At the r2SCAN meta-GGA level, BaLa2ZnO5 (I4/mcm) (at 300 K) shows a κ_lat (a axis) of 2.4 W m⁻¹ K⁻¹, a lattice thermal conductivity along [010] of 2.4 W m⁻¹ K⁻¹ and a lattice part of the thermal conductivity along c of 2.8 W m⁻¹ K⁻¹. At the r2SCAN+U level, Mn(CO3)2 (P21/c) (at 300 K) shows a κ_lat (a axis) of 14 W m⁻¹ K⁻¹, a lattice thermal conductivity along [010] of 4.4 W m⁻¹ K⁻¹ and a lattice part of the thermal conductivity along c of 10 W m⁻¹ K⁻¹. According to r2SCAN meta-GGA, alpha-PbO2-type ZnF2 (at 300 K) has a κ_lat (a axis) of 4.9 W m⁻¹ K⁻¹, a lattice thermal conductivity along [010] of 4.8 W m⁻¹ K⁻¹ and a lattice part of the thermal conductivity along c of 5.6 W m⁻¹ K⁻¹. According to r2SCAN meta-GGA, Mg2ZnO3 (P-3m1) (at 600 K) has a lattice thermal conductivity (k_L) of 6.1 W m⁻¹ K⁻¹, an isotopically pure lattice thermal conductivity of 6.2 W m⁻¹ K⁻¹, a lattice thermal conductivity at a grain size of 100 nm of 5.1 W m⁻¹ K⁻¹, a lattice heat diffusivity of 1.5 mm²/s, a C_V of 4.10 MJ/(m³ K) and a C_v-weighted anharmonic phonon linewidth as % of frequency of 4.6. At the r2SCAN meta-GGA level, ZnIn2O4 (Pnma) (at 300 K) shows a lattice thermal conductivity (k_L) of 6.1 W m⁻¹ K⁻¹, an isotopically pure lattice thermal conductivity of 6.2 W m⁻¹ K⁻¹, a lattice thermal conductivity at a grain size of 100 nm of 4.3 W m⁻¹ K⁻¹, a lattice heat diffusivity of 2.4 mm²/s, a C_V of 2.58 MJ/(m³ K) and a C_v-weighted anharmonic phonon linewidth as % of frequency of 2.0. According to r2SCAN+rVV10, BaTeS3 (Pnma) (at 300 K) has a κ_lat (a axis) of 0.80 W m⁻¹ K⁻¹, a lattice thermal conductivity along [010] of 0.72 W m⁻¹ K⁻¹ and a lattice part of the thermal conductivity along c of 0.71 W m⁻¹ K⁻¹. At the r2SCAN+rVV10 level, SrCr4Se8 (R-3m) (at 300 K) (remark: metallic, and in good metals electrons carry most of the heat; the lattice part leaves out scattering by electrons, so may be too high) shows a lattice thermal conductivity (k_L) of 2.6 W m⁻¹ K⁻¹, an isotopically pure lattice thermal conductivity of 2.6 W m⁻¹ K⁻¹, a lattice thermal conductivity at a grain size of 100 nm of 1.8 W m⁻¹ K⁻¹, a lattice heat diffusivity of 1.6 mm²/s, a C_V of 1.58 MJ/(m³ K) and a C_v-weighted anharmonic phonon linewidth as % of frequency of 1.8. At the r2SCAN meta-GGA level, AgCuVO4 (Pnma) (at 300 K) shows a lattice thermal conductivity (k_L) of 1.7 W m⁻¹ K⁻¹, an isotopically pure lattice thermal conductivity of 1.7 W m⁻¹ K⁻¹, a lattice thermal conductivity at a grain size of 100 nm of 1.5 W m⁻¹ K⁻¹, a lattice heat diffusivity of 0.61 mm²/s, a C_V of 2.73 MJ/(m³ K) and a C_v-weighted anharmonic phonon linewidth as % of frequency of 4.0. At the r2SCAN meta-GGA level, Zn3BeS4 (I-42m) (at 300 K) shows a κ_lat (a axis) of 19 W m⁻¹ K⁻¹, a lattice thermal conductivity along [010] of 19 W m⁻¹ K⁻¹ and a lattice part of the thermal conductivity along c of 20 W m⁻¹ K⁻¹. According to r2SCAN+rVV10, Sr2ZnAsP (Cmc2_1) (at 300 K) has a κ_lat (a axis) of 2.6 W m⁻¹ K⁻¹, a lattice thermal conductivity along [010] of 0.89 W m⁻¹ K⁻¹ and a lattice part of the thermal conductivity along c of 1.6 W m⁻¹ K⁻¹. According to r2SCAN+rVV10, K4PtAs2 (R-3m) (at 300 K) has a κ_lat (a axis) of 0.98 W m⁻¹ K⁻¹, a lattice thermal conductivity along [010] of 0.98 W m⁻¹ K⁻¹ and a lattice part of the thermal conductivity along c of 0.82 W m⁻¹ K⁻¹. According to r2SCAN+U, BiFe2ScO6 (R3) (at 300 K) has a κ_lat (a axis) of 4.2 W m⁻¹ K⁻¹, a lattice thermal conductivity along [010] of 4.2 W m⁻¹ K⁻¹ and a lattice part of the thermal conductivity along c of 3.9 W m⁻¹ K⁻¹. According to r2SCAN+U, BaMn(AsO4)2 (C2/m) (at 300 K) has a κ_lat (a axis) of 2.2 W m⁻¹ K⁻¹, a lattice thermal conductivity along [010] of 3.7 W m⁻¹ K⁻¹ and a lattice part of the thermal conductivity along c of 1.5 W m⁻¹ K⁻¹. According to r2SCAN meta-GGA, ZnRuSbO6 (P4_2nm) (at 600 K) has a lattice thermal conductivity (k_L) of 6.3 W m⁻¹ K⁻¹, an isotopically pure lattice thermal conductivity of 6.3 W m⁻¹ K⁻¹, a lattice thermal conductivity at a grain size of 100 nm of 4.7 W m⁻¹ K⁻¹, a lattice heat diffusivity of 1.8 mm²/s, a C_V of 3.45 MJ/(m³ K) and a C_v-weighted anharmonic phonon linewidth as % of frequency of 3.4. According to r2SCAN meta-GGA, La2CuRhO6 (R-3) (at 300 K) has a lattice thermal conductivity (k_L) of 1.8 W m⁻¹ K⁻¹, an isotopically pure lattice thermal conductivity of 1.8 W m⁻¹ K⁻¹, a lattice thermal conductivity at a grain size of 100 nm of 1.6 W m⁻¹ K⁻¹, a lattice heat diffusivity of 0.63 mm²/s, a C_V of 2.84 MJ/(m³ K) and a C_v-weighted anharmonic phonon linewidth as % of frequency of 6.6. According to r2SCAN meta-GGA, Ba2AuScO4 (P4/mmm) (at 300 K) has a lattice thermal conductivity (k_L) of 3.5 W m⁻¹ K⁻¹, an isotopically pure lattice thermal conductivity of 3.5 W m⁻¹ K⁻¹, a lattice thermal conductivity at a grain size of 100 nm of 2.8 W m⁻¹ K⁻¹, a lattice heat diffusivity of 1.8 mm²/s, a C_V of 2.00 MJ/(m³ K) and a C_v-weighted anharmonic phonon linewidth as % of frequency of 4.1.